Simulation summary

| Formula | Symmetry | Case | Method | Remark | Result |
|---|---|---|---|---|---|
| Ba3STeSe | P2/m | 1 + 1 superlattice | WC | doubtful | electron effective mass 0.33 m_e |
| Co6AgP4 | P-6m2, #187 | - | DFT (r2SCAN) | - | largest spin moment within a sphere 0.56 μB |
| C6H20BGaO | P-1 | - | r²SCAN+rVV10 | - | elastic constant (C24) 0.0 GPa; elastic constant (C25) 0.7 GPa; elastic constant (C26) 1.3 GPa; elastic constant (C34) -0.2 GPa; elastic constant (C35) 0.8 GPa; elastic constant (C36) -0.5 GPa |
| R-niobium(V) oxide | - | uniaxially strained by -3% along [001] | DFT-PBEsol | doubtful | lowest optical phonon at the zone centre (negative if imaginary) -75.89 cm⁻¹ |
| NiCO3 | Pnma | - | r²SCAN+U | - | electron mass (along c) 12 m_e; electron mass (along a) 18 m_e; electron mass (along b) 28 m_e |
| ZrScAg8 | C2/m | - | DFT (r2SCAN) | - | formation energy -0.1 eV/atom |
| Sr3Ag2Sb4 | C2/m, #12 | - | r²SCAN+rVV10 | - | states at the Fermi level 0.058 per eV per atom |
| Pb3MgS4 | Cmmm | - | DFT (r2SCAN) | - | onset of strong absorption (10 per μm) 2.174 eV; reflectance at 589 nm 37.09 %; refractive index at 589 nm 4.074; refractive index at 193 nm 1.063; extinction coefficient at 193 nm 1.716 |
| Rb3TlCu2F9 | P-3m1, #164 | - | DFT (r2SCAN) | - | formation energy -2.3 eV/atom |
| Y2ScGa6 | P6/mmm, #191 | - | hybrid DFT (HSE06) | - | density of states within about 0.2 eV of the Fermi level 0.353 states/eV per atom; shear modulus (Hill average) 61.73 GPa; Young's modulus (Hill average) 147.5 GPa; elastic constant C11 199.6 GPa; elastic constant C12 58.54 GPa; elastic constant C13 31.00 GPa |
| MgTiTa | P4/nmm, #129 | (1 1 0) face, 9.2 Å thin film | DFT-PBEsol | - | density of states within about 0.2 eV of the Fermi level 1.140 states/eV per atom |
| In3Al3P5Bi | P3m1, #156 | - | optB86b-vdW | doubtful: it includes the strain energy of another functional's geometry | formation energy -0.3 eV/atom |